α-titanium monoxide by r2SCAN meta-GGA (remark: the magnetic order is undecided) → maximum local moment m_max 0.23 μB, saturation magnetization 0.00 T, absolute spin polarisation at the Fermi level 0.00 %, E(lowest non-FM order) − E(FM) -2.5 meV per magnetic atom
KTe₆Ti₃ (P3̄1m) by r2SCAN+rVV10 (remark: the magnetic order is undecided) → maximum local moment m_max 0.43 μB, saturation magnetization 0.04 T, absolute spin polarisation at the Fermi level 80 %, E(lowest non-FM order) − E(FM) 0.0 meV per magnetic atom